When BaNiSb2V (I-4m2, tetragonal) is calculated with r²SCAN, the lowest optical phonon frequency at Γ (imaginary shown as negative) is 76.00 1/cm.